Computed values

Compound; Theory; Remark; Cahill-Pohl minimum thermal conductivity at 300 K [W/(m K)]; Cahill-Pohl minimum thermal conductivity at high temperature [W/(m K)]; Longitudinal speed of sound [km/s]; Transverse speed of sound [km/s]
melt-quenched amorphous In16.5Zn15.2Zr9.5O58.8; r²SCAN+rVV10; a learned potential made the glass; 0.91; 1.0; 5.11; 2.50
melt-quenched amorphous silver-germanium-arsenic-selenium (5 at.% Ag, 23 at.% Ge, 35 at.% As and 37 at.% Se); r²SCAN+rVV10; "a learned potential made the glass; its conductivities tend to be high"; 0.36; 0.37; 2.78; 1.52
amorphous Hf86Ti14 oxide; r²SCAN+rVV10; a learned potential made the glass; 0.97; 1.1; 5.03; 2.61
amorphous Al0.4Ta0.37Zr0.18Si0.05O1.98; r²SCAN+rVV10; a learned potential made the glass; 0.99; 1.1; 5.17; 2.81